* a-S-As (16 at.% As, balance S): r2SCAN with HSE06's shift (remark: a learned potential made the glass) refractive index at 1550 nm 2.173
* a-As-S-Se (37 at.% S and 22 at.% Se, balance As): r2SCAN with HSE06's shift (remark: a learned potential made the glass) refractive index at 1550 nm 2.635